Calculated properties

## silver gallium aluminum selenide Ag₂GaAlSe₄ (I4̄, no. 82)
r²SCAN+rVV10 results
calculated Eg^dir: 1.30 eV

## Co-Ru compound Co₃Ru (I4/mmm, no. 139)
r2SCAN meta-GGA results
plasma frequency: 5.08 eV
Fermi velocity vF (rms): 3.93 ×10⁵ m/s
ρ·λ: 8.04 ×10⁻¹⁶ Ω m²
minimum unscreened plasma frequency: 4.56 eV
maximum plasma frequency: 5.31 eV
ρλ product along the best axis: 7.33 ×10⁻¹⁶ Ω m²

## lead selenide Pb₆Se₅ (C2/m, no. 12)
r²SCAN+rVV10 results
solar absorptance of an opaque sample: 52 %
light transmittance τv of a 10 nm layer: 22 %
spectral width of the indefinite-permittivity range: 0.00 eV
⟨ε2^inter⟩ (800–2500 nm): 23

## anti-bixbyite Mg₃P₂, O replacing P, site 24d at 0.27 0 0.25, in the growth that favours it most
r²SCAN with HSE06 band edges results
formation energy ΔEf with the Fermi level at the center of the bandgap: 1.67 eV

## mercury cadmium telluride HgCd₃Te₄ (P4̄3m, no. 215)
r²SCAN and r²SCAN+rVV10 results
remark: signs depend on the cell's orientation
ionic Pockels tensor component r41^ion: -2.15 pm/V

## vanadium rhodium silicide V₁₂Rh₃Si (Pmmm, no. 47)
r2SCAN meta-GGA results
elastic tensor component C44: 95.9 GPa
elastic tensor component C55: 97.8 GPa
elastic tensor component C66: 95.2 GPa

## BaAu2Ge2 (P4/nmm)
r2SCAN meta-GGA results
per-atom electron population of the occupied Ba(5p) states: 6.0
centroid of the occupied Ba 5p PDOS (EF = 0): -13.39 eV
per-atom electron population of the occupied Au(5d) states: 9.6
centroid of the occupied Au 5d PDOS (EF = 0): -4.90 eV
per-atom electron population of the occupied Ge(4s) states: 1.7
centroid of the occupied Ge 4s PDOS (EF = 0): -8.29 eV

## AsTeSe₂ (P1, no. 1)
HSE06 with spin–orbit coupling results
equilibrium electron-hole pair density of the undoped crystal at 900 K: 3.4e+16 cm⁻³

## K2Pa2Te5 (Cmce)
r²SCAN+rVV10 results
Pa local moment: 0.98 μ_B

## chalcopyrite AgGaSe2 (I-42d), Co on Ga's site, in the growth that favours it most
r²SCAN+rVV10 with HSE06 band edges results
formation energy ΔEf with the Fermi level at the center of the bandgap: 0.41 eV

## bilayer with W₀.₂₅Mo₀.₇₅Se₂ on top of PtSe₂
r²SCAN+rVV10 with HSE06 band edges results
CBM of W0.25Mo0.75Se2 relative to PtSe2: 0.327 eV

## LaAg8In3 (I41/amd)
r2SCAN meta-GGA results
E_form: -0.1 eV per atom

## LiHfPtGa (F-43m)
r2SCAN meta-GGA results
energy at which optical absorption first reaches 10 per micrometre: 2.287 eV
optical reflectivity at a wavelength of 589 nm: 46.35 %
n at 589 nm: 5.266

## copper cobalt fluoride CuCoF₅ (C2/c, no. 15)
HSE06 hybrid DFT results
calculated Eg^dir: 3.79 eV

## amorphous H44Si31C25 at 2.086 g/cm³
r²SCAN with HSE06's shift results
remark: a learned potential made the glass; this method failed a lab check: refractive index
refractive index n at λ = 633 nm: 2.209

## YHOSe (P2₁/m, no. 11)
BLYP results
remark: doubtful: it includes the strain energy of another functional's geometry
E_form: -2.0 eV per atom

## Mg-In-Al compound Mg₅In₂Al (I4/mmm, no. 139)
r2SCAN meta-GGA results
mean Mg Bader volume: 9.3 Å3
mean In Bader volume: 35.6 Å3
mean Al Bader volume: 56.3 Å3

## CuPtCl5 (C2/c)
r²SCAN+U+rVV10 results
EFG tensor eigenvalue Vzz for Cu: 0.58 ×10²¹ V/m²
ηQ(Cu): 0.89
abs(CQ) for Cu: 3.08 MHz
frequency of the uppermost Cu NQR line: 1.73 MHz

## calcium aluminum phosphide Ca₃Al₂P₄ (C2/c, no. 15), La replacing Ca, site 8f at 0.12 0.37 0.97
r²SCAN with HSE06 band edges results
remark: further charges may be stable
no. of unpaired e⁻ (charge +1): 0.00
no. of unpaired e⁻ (charge 0): 1

## Y-Pt-Ag compound Y₂PtAg (Fm3̄m, no. 225)
r2SCAN meta-GGA results
electron mean free path (EMFP) at 300 K: 6.025 nm

## B₂NAs (R3m, no. 160), on the lattice of B2NP
DFT (PBEsol) results
density of states within about 0.2 eV of the Fermi energy: 0.075 states/eV per atom

## Ti2FeSb (P21/m)
r2SCAN meta-GGA results
mean atomic volume: 17 Å3/atom

## Ca-Ag-Zn compound Ca₄Ag₅Zn₂ (P2/m, no. 10)
r2SCAN meta-GGA results
reflectance at 450 nm: 66 %
reflectance at 550 nm: 73 %
reflectance at 633 nm: 69 %
reflectance at 650 nm: 69 %

## tantalum carbide Ta₄C₃ (P6₃/mmc, no. 194)
r2SCAN meta-GGA results
magnetization M: 0.0 μB/atom